| Formula | Symmetry | Theory | Remark | Result |
|---|---|---|---|---|
| Co4TiGe3 | I4/mmm | r2SCAN | doubtful | unit cell volume (Z = 2) 195.0 Å³ |
| PbAs | C2/m | r²SCAN+rVV10 | - | unit cell volume 719.7 Å³; number of formula units Z 12 |
| Pd3MgCa4 | I4/mcm | r2SCAN | - | unit cell volume 747.8 Å³; number of formula units Z 4 |
| K2MgC2O6 | R-3m | HSE06+D3 | - | unit cell volume (hexagonal axes) 387.1 Å³; number of formula units Z 3 |
| TaAuO4 | P-1 | r2SCAN | - | unit cell volume 157.3 Å³; number of formula units Z 2 |
| BaDyCuTe3 | Cmcm | r²SCAN+rVV10 | - | unit cell volume 737.3 Å³; number of formula units Z 4; volume per atom 30.72 Å³ |
| CuBe3Al2 | R-3m | r2SCAN | - | unit cell volume (hexagonal axes) 194.4 Å³; number of formula units Z 3 |
| Pb3La5C | P63/mcm | r2SCAN | - | unit cell volume 561.3 Å³; number of formula units Z 2 |